Within r2SCAN+rVV10 shifted to the HSE06 gap, BaSnTe$_2$ (P4/mmm) is found to have a long-wavelength limit of the optical refractive index n$_∞$ of 3.96, an ε$_∞$ of 15.7, an optical constant n at 589 nm of 3.95, a long-wavelength refractive-index anisotropy of 0.152, a Δn at 589 nm of 0.529 and a direct absorption onset at α = 1 μm⁻¹ of 1.10 eV. Within r2SCAN+rVV10 shifted to the HSE06 gap, PtS$_2$Cl$_8$ (P2$_1$/c) is found to have a long-wavelength limit of the optical refractive index n$_∞$ of 2.20, an ε$_∞$ of 4.83, an optical constant n at 589 nm of 2.36, a long-wavelength refractive-index anisotropy of 0.165, a Δn at 589 nm of 0.124 and a ν$_d$ of 8.1. V$_3$O(PO$_4$)$_3$ (P2$_1$/m) was studied in r2SCAN+U shifted to the HSE06 gap, where its long-wavelength limit of the optical refractive index n$_∞$ equals 1.96, its ε$_∞$ equals 3.83, its long-wavelength refractive-index anisotropy equals 0.072, its Δn at 589 nm equals 0.463 and its direct absorption onset at α = 1 μm⁻¹ equals 1.79 eV. Within r2SCAN shifted to the HSE06 gap+SOC, K2Pb3Cl8 (C2/m) is found to have a long-wavelength limit of the optical refractive index n$_∞$ of 1.84, an ε$_∞$ of 3.38, an optical constant n at 589 nm of 1.90, a long-wavelength refractive-index anisotropy of 0.023, a Δn at 589 nm of 0.027 and a ν$_d$ of 19. C$_{12}$H$_{11}$IN$_2$O (P$\bar{1}$) was studied in r2SCAN+rVV10 shifted to the HSE06 gap, where its long-wavelength limit of the optical refractive index n$_∞$ equals 1.82, its ε$_∞$ equals 3.32, its optical constant n at 589 nm equals 1.87, its long-wavelength refractive-index anisotropy equals 0.264, its Δn at 589 nm equals 0.298 and its ν$_d$ equals 21. Within r2SCAN+U shifted to the HSE06 gap, Ba$_3$Fe$_2$RhO$_9$ (P6$_3$mc) is found to have a long-wavelength limit of the optical refractive index n$_∞$ of 2.88, an ε$_∞$ of 8.31, an optical constant n at 589 nm of 2.93, a long-wavelength refractive-index anisotropy of 0.315, a Δn at 589 nm of 0.360 and a direct absorption onset at α = 1 μm⁻¹ of 1.16 eV. SrMo$_2$O$_4$(AsO$_4$)$_2$ (P2$_1$/c) was studied in r2SCAN shifted to the HSE06 gap, where its long-wavelength limit of the optical refractive index n$_∞$ equals 1.95, its ε$_∞$ equals 3.78, its optical constant n at 589 nm equals 1.99, its long-wavelength refractive-index anisotropy equals 0.124, its Δn at 589 nm equals 0.131 and its ν$_d$ equals 26. Within r2SCAN shifted to the HSE06 gap, Ba$_2$RuO$_5$ (I4mm) is found to have a long-wavelength limit of the optical refractive index n$_∞$ of 2.08, an ε$_∞$ of 4.35, an optical constant n at 589 nm of 2.29, a long-wavelength refractive-index anisotropy of 0.023, a Δn at 589 nm of 0.049 and a direct absorption onset at α = 1 μm⁻¹ of 2.30 eV. Within r2SCAN shifted to the HSE06 gap+SOC, Na$_5$IBr$_4$ (I4/mmm) is found to have a long-wavelength limit of the optical refractive index n$_∞$ of 1.72, an ε$_∞$ of 2.97, an optical constant n at 589 nm of 1.76, a long-wavelength refractive-index anisotropy of 0.002, a Δn at 589 nm of 0.002 and a ν$_d$ of 32. Within r2SCAN+U shifted to the HSE06 gap, CuMg$_{30}$VO$_{32}$ (Pmmm) is found to have a long-wavelength limit of the optical refractive index n$_∞$ of 1.70, an ε$_∞$ of 2.91, an optical constant n at 589 nm of 1.76, a long-wavelength refractive-index anisotropy of 0.062, a Δn at 589 nm of 0.104 and a direct absorption onset at α = 1 μm⁻¹ of 2.15 eV. Within r2SCAN shifted to the HSE06 gap, Ca$_3$PuO$_6$ (R$\bar{3}$) is found to have a long-wavelength limit of the optical refractive index n$_∞$ of 1.93, an ε$_∞$ of 3.74, an optical constant n at 589 nm of 1.98, a long-wavelength refractive-index anisotropy of 0.037, a Δn at 589 nm of 0.045 and a ν$_d$ of 23. Within r2SCAN+rVV10 shifted to the HSE06 gap, Na$_4$Ba$_3$As$_4$ (Immm) is found to have a long-wavelength limit of the optical refractive index n$_∞$ of 2.84, an ε$_∞$ of 8.07, an optical constant n at 589 nm of 3.30, a long-wavelength refractive-index anisotropy of 0.171, a Δn at 589 nm of 0.128 and a direct absorption onset at α = 1 μm⁻¹ of 0.84 eV. C$_2$H$_{13}$B$_{11}$KNO (C2/m) was studied in r2SCAN+rVV10 shifted to the HSE06 gap, where its long-wavelength limit of the optical refractive index n$_∞$ equals 1.74, its ε$_∞$ equals 3.02, its optical constant n at 589 nm equals 1.76, its long-wavelength refractive-index anisotropy equals 0.078, its Δn at 589 nm equals 0.085 and its ν$_d$ equals 45. RbNdCr$_2$O$_8$ (P$\bar{3}$m1) was studied in r2SCAN shifted to the HSE06 gap, where its long-wavelength limit of the optical refractive index n$_∞$ equals 1.87, its ε$_∞$ equals 3.48, its optical constant n at 589 nm equals 1.94, its long-wavelength refractive-index anisotropy equals 0.038, its Δn at 589 nm equals 0.034 and its ν$_d$ equals 17. Within r2SCAN shifted to the HSE06 gap, Ag$_4$(SO$_4$)Te (P2$_1$3) is found to have a long-wavelength limit of the optical refractive index n$_∞$ of 2.48, an ε$_∞$ of 6.16, an optical constant n at 589 nm of 2.86, a direct absorption onset at α = 1 μm⁻¹ of 1.95 eV, a calculated absorption threshold measured from the band-gap energy of 0.13 eV and a direct absorption onset at α = 10 μm⁻¹ of 2.63 eV. cubic As$_4$O$_6$ was studied in r2SCAN+rVV10 shifted to the HSE06 gap, where its long-wavelength limit of the optical refractive index n$_∞$ equals 1.88, its ε$_∞$ equals 3.54, its optical constant n at 589 nm equals 1.92, its ν$_d$ equals 32, its direct absorption onset at α = 1 μm⁻¹ equals 5.47 eV and its calculated absorption threshold measured from the band-gap energy equals 0.07 eV. Experiment gives it a refractive index of 1.755 (isotropic, octahedral form, at 589 nm, made by sublimation). Within r2SCAN+rVV10 shifted to the HSE06 gap, Cs$_3$Bi$_2$ScS$_6$ (C2/m) is found to have a long-wavelength limit of the optical refractive index n$_∞$ of 2.61, an ε$_∞$ of 6.79, an optical constant n at 589 nm of 2.87, a long-wavelength refractive-index anisotropy of 0.237, a Δn at 589 nm of 0.369 and a direct absorption onset at α = 1 μm⁻¹ of 3.00 eV. Within r2SCAN shifted to the HSE06 gap, CmWN$_3$ (Ama2) is found to have a long-wavelength limit of the optical refractive index n$_∞$ of 2.69, an ε$_∞$ of 7.23, an optical constant n at 589 nm of 2.89, a long-wavelength refractive-index anisotropy of 0.121, a Δn at 589 nm of 0.141 and a direct absorption onset at α = 1 μm⁻¹ of 2.73 eV. LaCu$_7$O$_{12}$ (Im$\bar{3}$) was studied in r2SCAN shifted to the HSE06 gap, where its long-wavelength limit of the optical refractive index n$_∞$ equals 3.78, its ε$_∞$ equals 14.3, its optical constant n at 589 nm equals 6.44, its direct absorption onset at α = 1 μm⁻¹ equals 1.94 eV, its calculated absorption threshold measured from the band-gap energy equals 0.17 eV and its direct absorption onset at α = 10 μm⁻¹ equals 1.95 eV. SrPb$_2$MgCl$_8$ (P2/m) was studied in r2SCAN+rVV10 shifted to the HSE06 gap, where its long-wavelength limit of the optical refractive index n$_∞$ equals 1.87, its ε$_∞$ equals 3.49, its optical constant n at 589 nm equals 1.92, its long-wavelength refractive-index anisotropy equals 0.034, its Δn at 589 nm equals 0.037 and its ν$_d$ equals 26. Within r2SCAN shifted to the HSE06 gap, Cd5(BO3)3Cl (Cm) is found to have a long-wavelength limit of the optical refractive index n$_∞$ of 1.84, an ε$_∞$ of 3.38, an optical constant n at 589 nm of 1.87, a long-wavelength refractive-index anisotropy of 0.064, a Δn at 589 nm of 0.070 and a ν$_d$ of 41. CuSeO$_4$ (P$\bar{1}$) was studied in r2SCAN shifted to the HSE06 gap, where its long-wavelength limit of the optical refractive index n$_∞$ equals 1.79, its ε$_∞$ equals 3.20, its optical constant n at 589 nm equals 1.82, its long-wavelength refractive-index anisotropy equals 0.122, its Δn at 589 nm equals 0.146 and its ν$_d$ equals 29. Within r2SCAN+rVV10 shifted to the HSE06 gap, InSbS$_3$ (C2/m) is found to have a long-wavelength limit of the optical refractive index n$_∞$ of 2.98, an ε$_∞$ of 8.90, an optical constant n at 589 nm of 3.53, a long-wavelength refractive-index anisotropy of 0.324, a Δn at 589 nm of 0.716 and a direct absorption onset at α = 1 μm⁻¹ of 1.99 eV. Within r2SCAN+rVV10 shifted to the HSE06 gap, CdC$_2$O$_4$·3H$_2$O (P$\bar{1}$) is found to have a long-wavelength limit of the optical refractive index n$_∞$ of 1.59, an ε$_∞$ of 2.52, an optical constant n at 589 nm of 1.60, a long-wavelength refractive-index anisotropy of 0.037, a Δn at 589 nm of 0.038 and a ν$_d$ of 56. Rb$_2$SeCl$_6$ (Fm$\bar{3}$m) was studied in r2SCAN+rVV10 shifted to the HSE06 gap, where its long-wavelength limit of the optical refractive index n$_∞$ equals 2.09, its ε$_∞$ equals 4.35, its optical constant n at 589 nm equals 2.22, its ν$_d$ equals 10, its direct absorption onset at α = 1 μm⁻¹ equals 3.40 eV and its calculated absorption threshold measured from the band-gap energy equals 0.28 eV. Within r2SCAN shifted to the HSE06 gap, RbInH4 (I41/a) is found to have a long-wavelength limit of the optical refractive index n$_∞$ of 1.68, an ε$_∞$ of 2.82, an optical constant n at 589 nm of 1.72, a long-wavelength refractive-index anisotropy of 0.010, a Δn at 589 nm of 0.012 and a ν$_d$ of 27. Within r2SCAN+rVV10 shifted to the HSE06 gap, olivine-type Li$_2$ZnI$_4$ is found to have a long-wavelength limit of the optical refractive index n$_∞$ of 2.03, an ε$_∞$ of 4.12, an optical constant n at 589 nm of 2.09, a long-wavelength refractive-index anisotropy of 0.033, a Δn at 589 nm of 0.038 and a ν$_d$ of 23. Within r2SCAN+rVV10 shifted to the HSE06 gap, K3Y2SbTe6 (C2/m) is found to have a long-wavelength limit of the optical refractive index n$_∞$ of 2.77, an ε$_∞$ of 7.68, an optical constant n at 589 nm of 3.28, a long-wavelength refractive-index anisotropy of 0.274, a Δn at 589 nm of 0.568 and a direct absorption onset at α = 1 μm⁻¹ of 2.57 eV. RbPaPuO6 (Imma) was studied in r2SCAN shifted to the HSE06 gap, where its long-wavelength limit of the optical refractive index n$_∞$ equals 2.03, its ε$_∞$ equals 4.14, its optical constant n at 589 nm equals 2.14, its long-wavelength refractive-index anisotropy equals 0.088, its Δn at 589 nm equals 0.163 and its direct absorption onset at α = 1 μm⁻¹ equals 2.49 eV. LiLuP$_2$S$_6$ (C2/c) was studied in r2SCAN+rVV10 shifted to the HSE06 gap, where its long-wavelength limit of the optical refractive index n$_∞$ equals 2.26, its ε$_∞$ equals 5.12, its optical constant n at 589 nm equals 2.35, its long-wavelength refractive-index anisotropy equals 0.144, its Δn at 589 nm equals 0.159 and its ν$_d$ equals 19. Within r2SCAN shifted to the HSE06 gap, KZnUN$_3$ (P2$_1$/m) is found to have a long-wavelength limit of the optical refractive index n$_∞$ of 2.41, an ε$_∞$ of 5.80, an optical constant n at 589 nm of 2.60, a long-wavelength refractive-index anisotropy of 0.558, a Δn at 589 nm of 0.713 and a direct absorption onset at α = 1 μm⁻¹ of 2.67 eV. Within r2SCAN+rVV10 shifted to the HSE06 gap, CsLiBeBr$_4$ (P2$_1$/m) is found to have a long-wavelength limit of the optical refractive index n$_∞$ of 1.77, an ε$_∞$ of 3.13, an optical constant n at 589 nm of 1.80, a long-wavelength refractive-index anisotropy of 0.008, a Δn at 589 nm of 0.008 and a ν$_d$ of 40.